Within PBEsol, In2Al2N3P (Cm) is found to have a lowest optical-branch frequency at the BZ center (negative for an imaginary mode) of 84.55 cm-1.
YNdS3 (Pnma) was studied in r²SCAN, where its me* equals 0.41 m0.
Within r²SCAN, AlGa2Ta (I4/mmm) is found to have a mean imaginary dielectric constant ε₂ due to interband transitions at wavelengths of 800 to 2500 nm of 12.
orthorhombic LaLuO3 (100) with a monoclinic Al2O3 (100) overlayer was studied in r²SCAN+rVV10, where its work per unit area to separate the interface into two free surfaces equals 1.28 J/m2, its shortest distance across the interface equals 1.86 Å and its interface dipole potential step ΔV equals 1.03 eV.